DFT results

crystal	space group	method	E<sub>hull</sub> [meV atom⁻¹]	energy of cohesion [eV atom⁻¹]	density ρ [g/cm3]	heat of formation with spin-orbit effects included [eV atom⁻¹]
KNaPu2Br8	P2/m	r²SCAN+rVV10	66	3.65	4.71	-1.851